## Co₂P₃O₁₀ (P-1)
a test of r²SCAN+U+rVV10's magnetic order (no splitting calculated) results
remark: not an altermagnet
mean altermagnetic splitting in HSE06: 0.000 eV

## Gd2ZrO5 (Cmcm)
a test of r²SCAN's magnetic order (no splitting calculated) results
remark: not an altermagnet
mean altermagnetic splitting in HSE06: 0.000 eV

## Cs₂TlCuMn₂Te₄ (P4₂/nnm)
HSE06 results
mean altermagnetic splitting in HSE06: 0.024 eV